PBEsol, harmonic run on Hg1 Te1 Th2 in Fm-3m, #225, element: Te finished: upper bound over lower bound of the lowest phononic bandgap from DFT-PBEsol (taken as 1 without a gap) = 1, PBEsol zero-point energy = 14.2 meV per atom, vibrational entropy at 298 K (PBEsol) = 213.2 J/(mol K), constant-volume heat capacity at 298 K (PBEsol, harmonic approximation) = 98.4 J/(mol K), Te-projected mean phonon frequency from PBEsol = 100 cm^-1, PBEsol rms displacement of Te along one axis at 298 K = 0.139 Å
PBEsol, harmonic run on Au2 Si2 Y1 in I4/mmm, #139, element: Au finished: upper bound over lower bound of the lowest phononic bandgap from DFT-PBEsol (taken as 1 without a gap) = 1.66, PBEsol zero-point energy = 32.0 meV per atom, vibrational entropy at 298 K (PBEsol) = 184.0 J/(mol K), Au-projected mean phonon frequency from PBEsol = 79 cm^-1, average force constant of the Au atoms from DFT-PBEsol = 99 N/m, PBEsol rms displacement of Au along one axis at 0 K = 0.0362 Å
PBEsol, harmonic run on LaNi2P2 in I4/mmm finished: upper bound over lower bound of the lowest phononic bandgap from DFT-PBEsol (taken as 1 without a gap) = 1.37, PBEsol zero-point energy = 37.1 meV per atom, vibrational entropy at 298 K (PBEsol) = 148.0 J/(mol K)
PBEsol, harmonic run on antiperovskite Ho3AlC, at: R finished: upper bound over lower bound of the lowest phononic bandgap from DFT-PBEsol (taken as 1 without a gap) = 1.36, PBEsol zero-point energy = 34.3 meV per atom, vibrational entropy at 298 K (PBEsol) = 177.5 J/(mol K), constant-volume heat capacity at 298 K (PBEsol, harmonic approximation) = 114.0 J/(mol K), DFT-PBEsol lowest phonon wavenumber at q = R (< 0 if imaginary) = 24 cm^-1
PBEsol, harmonic run on Heusler Ni2ZrGa in Fm-3m, #225 finished: upper bound over lower bound of the lowest phononic bandgap from DFT-PBEsol (taken as 1 without a gap) = 1.15, PBEsol zero-point energy = 27.7 meV per atom, vibrational entropy at 298 K (PBEsol) = 143.6 J/(mol K), constant-volume heat capacity at 298 K (PBEsol, harmonic approximation) = 95.2 J/(mol K)
PBEsol, harmonic run on As4 Ca1 Th3 in Pm-3m, #221, element: Th finished: upper bound over lower bound of the lowest phononic bandgap from DFT-PBEsol (taken as 1 without a gap) = 1.1, PBEsol zero-point energy = 25.4 meV per atom, vibrational entropy at 298 K (PBEsol) = 304.0 J/(mol K), Th-projected mean phonon frequency from PBEsol = 94 cm^-1, average force constant of the Th atoms from DFT-PBEsol = 139 N/m, PBEsol rms displacement of Th along one axis at 0 K = 0.0299 Å
PBEsol, harmonic run on Mo1 Na2 O4 in Fddd, #70, element: Na finished: upper bound over lower bound of the lowest phononic bandgap from DFT-PBEsol (taken as 1 without a gap) = 1.1, PBEsol zero-point energy = 59.0 meV per atom, vibrational entropy at 298 K (PBEsol) = 191.1 J/(mol K), Na-projected mean phonon frequency from PBEsol = 156 cm^-1, average force constant of the Na atoms from DFT-PBEsol = 40 N/m; vs measured: Mo1 Na2 O4 (Fd-3m): standard entropy 159.5 J/(mol K) (298 K)
PBEsol, harmonic run on HfPdAu2 in Pmmn, element: Au finished: upper bound over lower bound of the lowest phononic bandgap from DFT-PBEsol (taken as 1 without a gap) = 1, PBEsol zero-point energy = 21.1 meV per atom, vibrational entropy at 298 K (PBEsol) = 166.4 J/(mol K), Au-projected mean phonon frequency from PBEsol = 104 cm^-1, average force constant of the Au atoms from DFT-PBEsol = 139 N/m, PBEsol rms displacement of Au along one axis at 0 K = 0.0305 Å
PBEsol, harmonic run on Be1 Ir2 Lu1 Si1 in I4mm, #107, element: Ir finished: upper bound over lower bound of the lowest phononic bandgap from DFT-PBEsol (taken as 1 without a gap) = 2.04, PBEsol zero-point energy = 46.3 meV per atom, vibrational entropy at 298 K (PBEsol) = 145.0 J/(mol K), Ir-projected mean phonon frequency from PBEsol = 138 cm^-1, average force constant of the Ir atoms from DFT-PBEsol = 270 N/m, PBEsol rms displacement of Ir along one axis at 0 K = 0.0276 Å
PBEsol, harmonic run on Fe1 I1 Li2 O6 in R-3, #148 finished: upper bound over lower bound of the lowest phononic bandgap from DFT-PBEsol (taken as 1 without a gap) = 1.08, PBEsol zero-point energy = 66.2 meV per atom, vibrational entropy at 298 K (PBEsol) = 180 J/(mol K)
PBEsol, harmonic run on Cu1 Na1 Se1 in P4/nmm, #129, element: Cu finished: upper bound over lower bound of the lowest phononic bandgap from DFT-PBEsol (taken as 1 without a gap) = 1, PBEsol zero-point energy = 23.7 meV per atom, vibrational entropy at 298 K (PBEsol) = 120.6 J/(mol K), Cu-projected mean phonon frequency from PBEsol = 91 cm^-1, average force constant of the Cu atoms from DFT-PBEsol = 38 N/m, PBEsol rms displacement of Cu along one axis at 0 K = 0.0606 Å
PBEsol, harmonic run on As1 Cs1 Zn1 in P63/mmc, #194, element: Cs finished: upper bound over lower bound of the lowest phononic bandgap from DFT-PBEsol (taken as 1 without a gap) = 1.06, PBEsol zero-point energy = 20.6 meV per atom, vibrational entropy at 298 K (PBEsol) = 138.0 J/(mol K), constant-volume heat capacity at 298 K (PBEsol, harmonic approximation) = 72.6 J/(mol K), Cs-projected mean phonon frequency from PBEsol = 53 cm^-1, PBEsol rms displacement of Cs along one axis at 298 K = 0.157 Å